At the HSE06 level, Al(SO4)F (Pna21) shows a formation energy from the elements of -2.3 eV per atom.

According to r2SCAN, Ca$_{2}$Ge$_{2}$Sn (P4/mbm, no. 127) has a formation energy from the elements of -0.6 eV per atom.

According to r2SCAN+rVV10, Ca$_{3}$Sn$_{4}$Te$_{7}$ (R3, no. 146) has a formation energy from the elements of -1.0 eV per atom.

According to PBE, AlCNb$_{2}$ MAX phase (P6$_{3}$/mmc, no. 194) has a formation energy from the elements of -0.6 eV per atom.

At the r2SCAN level, AuCs$_{2}$Fe$_{2}$O$_{3}$ (R32, no. 155) shows a formation energy from the elements of -1.3 eV per atom.

At the r2SCAN+rVV10 level, CaF$_{6}$Po (R-3, no. 148) shows a formation energy from the elements of -3.0 eV per atom.

According to r2SCAN, InPt$_{2}$U$_{2}$ (P4/mbm, no. 127) has a formation energy from the elements of -0.8 eV per atom.

According to r2SCAN+rVV10, Cs2ZnGeCl6 (R3m) has a formation energy from the elements of -1.6 eV per atom.

At the r2SCAN+rVV10 level, cubic barium metaplumbate shows a formation energy from the elements of -2.0 eV per atom.

At the r2SCAN level, Hf2BeZnB (Amm2) shows a formation energy from the elements of -0.5 eV per atom.

According to r2SCAN, Ge$_{2}$Mg$_{2}$Rh (P4/mbm, no. 127) has a formation energy from the elements of -0.4 eV per atom.

At the PBEsol level, AlNbRhRu (P4mm, no. 99) shows a formation energy from the elements of -0.6 eV per atom.

According to HSE06, LuAgCu4S4 (P2/m) has a formation energy from the elements of -0.7 eV per atom.

At the PBE level, Au$_{2}$HgRb$_{2}$ (Ibam, no. 72) shows a formation energy from the elements of -0.2 eV per atom.

According to r2SCAN, CaRh$_{6}$Si$_{4}$ (P-6m2, no. 187) has a formation energy from the elements of -1.0 eV per atom.

According to LDA, BiO$_{6}$RbTi$_{2}$ (Amm2, no. 38) has a formation energy from the elements of -2.8 eV per atom.

According to r2SCAN, LuTiF6 (Fm-3m) has a formation energy from the elements of -4.0 eV per atom.

At the r2SCAN level, Rb2YbF4 (Cmce) shows a formation energy from the elements of -3.4 eV per atom.

According to r2SCAN, LuTl (Pm-3m, no. 221) has a formation energy from the elements of -0.3 eV per atom.

At the r2SCAN level, Tl2BaO4 (Pnma) shows a formation energy from the elements of -1.4 eV per atom.

According to r2SCAN, BaCaNb4O8 (P21/m) has a formation energy from the elements of -2.9 eV per atom.

According to PBE, B$_{2}$Si$_{2}$Ta$_{3}$Zr$_{3}$ (Pm, no. 6) has a formation energy from the elements of -0.7 eV per atom.

According to revPBE, GaO$_{3}$Sc (R3c, no. 161) (remark: doubtful: it includes the strain energy of another functional's geometry) has a formation energy from the elements of -2.5 eV per atom.

According to r2SCAN+rVV10, TaNCl (R-3m) has a formation energy from the elements of -1.4 eV per atom.